Task: estimate the DFT (r2SCAN) result for Sr$_{2}$Ir$_{2}$GaSi (P4mm, tetragonal).
Answer: real part of the relative permittivity at 633 nm -0.55 and ε$_{2}$ at 633 nm 12